Calculated properties

Formula & Symmetry & Functional & Result \\
\hline
Zn2IrBa2 & C2/m & r2SCAN meta-GGA & permittivity at 633 nm (ε1) 1.2; permittivity at 633 nm (ε2) 15 \\
laurionite-type barium hydroxide chloride & - & r2SCAN meta-GGA & rms displacement along one axis at 0 K (Ba) 0.041 Å; rms displacement along one axis at 0 K (O) 0.070 Å; rms displacement along one axis at 0 K (H) 0.142 Å; rms displacement along one axis at 0 K (Cl) 0.062 Å \\